1. amorphous Si30Zn30Ga20Ge20 oxide: r²SCAN+rVV10 (remark: a learned potential made the glass) density 4.056 g/cm³, Young's modulus 79.8 GPa, mean coordination of the cations 4.23, mean bond length 1.820 Å, formation energy -2.17 eV/atom
2. AlPt2Sc4 (R-3m): r²SCAN field gradient Vzz (Al) -0.55 ×10²¹ V/m², field gradient's asymmetry (Al) 0.00, quadrupole coupling size (Al) 1.96 MHz, highest NQR line (Al) 0.589 MHz